CsZr$_{14}$Ga$_4$Sn$_2$Si$_8$ (Immm, No. 71); DFT-r2SCAN; cell volume V (Z = 2) 1171 Å³; volume per atom 20.19 Å³
Li$_2$BaAsP (Fmm2, No. 42); PET-OMAD-S (machine-learned potential); conventional cell volume 407.6 Å³; number of formula units Z 4
HgSe$_2$ (Fm-3m, No. 225); DFT-PBEsol; unit cell volume (12 atoms) 295.6 Å³; volume per atom 24.64 Å³
K$_2$BaBi$_3$O$_9$ (P-3m1, No. 164); r²SCAN+rVV10; volume of the conventional unit cell 226.2 Å³; number of atoms in the cell 15
BaAuBi (P63/mmc); MACE-MPA-0 (machine-learned potential); cell volume (Z = 2) 200.2 Å³
TaMn$_2$Co$_3$Sb$_3$ (Imm2, No. 44); DFT-r2SCAN; unit cell volume (18 atoms) 305.6 Å³; volume per atom 16.98 Å³
ScVBC (Pmmn, No. 59); DFT-PBE; conventional cell volume (16 atoms) 183.2 Å³
Sr$_2$NiAuAl$_4$ (Amm2, No. 38); DFT-PBEsol; unit-cell volume 343.5 Å³; number of formula units Z 2
Ba$_2$IrZnSe$_6$ (Fm-3m, No. 225); SOGGA11; unit cell volume 1012 Å³; number of atoms in the cell 40
In3Al4P4As3 (R3m); optB88-vdW; cell volume (hexagonal axes, 42 atoms) 1018 Å³
Cd4SSe2Te (I-42m); DFT-HSE06; unit cell volume 472.7 Å³; number of formula units Z 2
TiMnB (P-62m, No. 189); DFT-r2SCAN; cell volume V (Z = 3) 97.47 Å³
LuScN$_2$ (C2/m, No. 12); r²SCAN+SOC; unit-cell volume 295.9 Å³; number of atoms in the cell 24; volume per atom 12.33 Å³
AuCuAl$_4$ (I422, No. 97); PET-OMAD-S (machine-learned potential); unit cell volume 190.2 Å³; number of formula units Z 2; volume per atom 15.85 Å³
Sr$_2$FeSbO$_6$ (C2/m, No. 12); DFT-r2SCAN; unit cell volume (20 atoms) 249.2 Å³
WPd$_7$ (I4/mmm, No. 139); DFT-PBEsol; unit-cell volume (Z = 2) 233.3 Å³; volume per atom 14.58 Å³
Li$_4$TiS$_4$ (C2, No. 5); r²SCAN+rVV10; unit cell volume (18 atoms) 345.1 Å³
Hf3Nb5C5N3 (Amm2); DFT-PBE; volume of the conventional unit cell 367.7 Å³; number of formula units Z 2
Li2NbAsO6 (R-3); r²SCANh; unit cell volume (hexagonal axes, Z = 3) 283.2 Å³; volume per atom 9.441 Å³
Hg6SeSTe4 (#8); DFT-r2SCAN; conventional cell volume 788.5 Å³; number of atoms in the cell 24
In$_8$AlGaP$_4$Sb$_6$ (C2, No. 5); MACE-MPA-0 (machine-learned potential); cell volume 1224 Å³; number of formula units Z 2
K2S (Fm-3m); DFT-PBE; volume of the conventional unit cell (12 atoms) 417.1 Å³
LiV3O8 (P21/m); PBE0; conventional cell volume 272.4 Å³; number of atoms in the cell 24; volume per atom 11.35 Å³
KNbO$_3$ (C2/m, No. 12); SevenNet-0 (machine-learned potential); cell volume 326.3 Å³; number of formula units Z 4